Computed values

Crystal & Symmetry & Case & Method & Remark & Result \\
\hline
InCrVF6 & P312 & - & r2SCAN+U & - & vibrational entropy (50 K) 36.0 J/(mol K); vibrational entropy (100 K) 86.4 J/(mol K); vibrational entropy (200 K) 175.5 J/(mol K); vibrational entropy (298 K) 246.6 J/(mol K); vibrational entropy (600 K) 389.7 J/(mol K); vibrational entropy (1000 K) 501.3 J/(mol K) \\
WFe4Al & F-43m & - & DFT-r2SCAN & - & energy above hull 171 meV/atom; cohesive energy 5.00 eV/atom; states at Fermi level 0.61 per eV per atom; unenhanced Sommerfeld coefficient 8.64 mJ/(mol K²); density 9.51 g/cm³; formation energy with spin-orbit coupling 0.045 eV/atom \\
IrCuB & Fdd2 & - & DFT-r2SCAN & - & energy above hull 0.0 meV/atom; cohesive energy 5.95 eV/atom; states at Fermi level 0.16 per eV per atom; unenhanced Sommerfeld coefficient 1.14 mJ/(mol K²); density 12.62 g/cm³; formation energy with spin-orbit coupling -0.199 eV/atom \\
SnSi5 & P2/m & - & PET-OMAD-S (machine-learned potential) & - & lowest optical phonon at the zone centre (negative if imaginary) 51.14 cm⁻¹; mean linear thermal expansion coefficient at 300 K 2.225 10⁻⁶/K; mean Grüneisen parameter at 300 K 0.325; heat capacity at constant pressure at 300 K 125.94 J/(mol K); entropy at 298.15 K 147.84 J/(mol K) \\
TiAgZn2 & Fm-3m & - & DFT-r2SCAN & - & energy above hull 136 meV/atom; cohesive energy 2.71 eV/atom; states at Fermi level 0.39 per eV per atom; unenhanced Sommerfeld coefficient 3.72 mJ/(mol K²); density 7.80 g/cm³ \\
PrBS3 & Pna21 & - & DFT-r2SCAN & - & vibrational entropy (50 K) 13.5 J/(mol K); vibrational entropy (100 K) 42.5 J/(mol K); vibrational entropy (200 K) 94.0 J/(mol K); vibrational entropy (298 K) 132.0 J/(mol K); vibrational entropy (600 K) 209.5 J/(mol K); vibrational entropy (1000 K) 270.5 J/(mol K) \\
Ba3FeWN5 & Pnma & - & PET-OMat, harmonic, on a structure that the potential relaxed and DFT didn't & - & ratio of the lowest phonon gap's upper edge to its lower (1 if there is no gap) by a learned potential 1.58; zero-point energy by a learned potential 53.6 meV per atom; vibrational entropy at 298 K by a learned potential 275 J/(mol K) \\
Ag5Te6 & C2/m & - & r2SCAN+rVV10 & - & energy above hull 93 meV/atom; cohesive energy 2.77 eV/atom; states at Fermi level 0.56 per eV per atom; unenhanced Sommerfeld coefficient 14.6 mJ/(mol K²); density 7.62 g/cm³; formation energy with spin-orbit coupling 0.031 eV/atom \\
TlFeSe2 (100) & C2/m & film thickness 10.3 Å & PBEsol+DMFT & not the ground state & electronic heat capacity coefficient γ 10.676 mJ/(mol K²) \\
KAg3Au2 & P6/mmm & - & r2SCAN, harmonic, at constant volume & - & harmonic heat capacity at 298 K by r2SCAN 146.4 J/(mol K) \\
LaCo4Ge6 & I-42m & - & DFT-r2SCAN & - & energy above hull 56 meV/atom; cohesive energy 4.45 eV/atom; states at Fermi level 0.44 per eV per atom; unenhanced Sommerfeld coefficient 11.4 mJ/(mol K²); density 7.86 g/cm³ \\
Y2FeIn3 & P63/mmc & - & DFT-r2SCAN & - & energy above hull 163 meV/atom; cohesive energy 3.71 eV/atom; states at Fermi level 0.56 per eV per atom; unenhanced Sommerfeld coefficient 7.92 mJ/(mol K²); density 6.95 g/cm³ \\
Sc7Hf2 & P-31m & - & DFT-r2SCAN & - & energy above hull 89 meV/atom; cohesive energy 4.46 eV/atom; states at Fermi level 1.10 per eV per atom; unenhanced Sommerfeld coefficient 23.40 mJ/(mol K²); density 5.13 g/cm³; formation energy with spin-orbit coupling 0.086 eV/atom \\
PbNd3Hf3SbO14 & P3121 & element: Pb & r2SCAN, harmonic & - & ratio of the lowest phonon gap's upper edge to its lower (1 if there is no gap) by r2SCAN 1.02; zero-point energy by r2SCAN 59.1 meV per atom; vibrational entropy at 298 K by r2SCAN 515 J/(mol K); mean frequency of Pb's vibrations by r2SCAN 75 cm⁻¹; mean force constant of Pb by r2SCAN 102 N/m; root-mean-square displacement of Pb along one axis at 0 K by r2SCAN 0.0378 Å \\
YCuPb & P63mc & - & DFT-r2SCAN & - & energy above hull 21 meV/atom; cohesive energy 4.12 eV/atom; states at Fermi level 0.12 per eV per atom; unenhanced Sommerfeld coefficient 0.87 mJ/(mol K²); density 8.89 g/cm³; formation energy with spin-orbit coupling -0.519 eV/atom \\
YAsTe & P4/nmm & - & r2SCAN+rVV10 & - & energy above hull 47 meV/atom; cohesive energy 4.65 eV/atom; states at Fermi level 0.32 per eV per atom; unenhanced Sommerfeld coefficient 2.22 mJ/(mol K²); density 6.48 g/cm³; formation energy with spin-orbit coupling -1.341 eV/atom \\